Simulation summary

We ran r²SCAN+rVV10 on Y6Bi5Te (C2/m, monoclinic) and found that its unscreened plasma energy of the conduction electrons is 3.00 eV, its energy of the lowest-lying plasmon is 0.74 eV, its width Δ(ħω) of the transparency band above the plasmon is 0.07 eV, its solar-weighted absorptance of an optically thick sample is 61 %, its luminous transmittance T_lum for a 10 nm thin film is 32 % and its spectral width of the hyperbolic regime is 0.00 eV.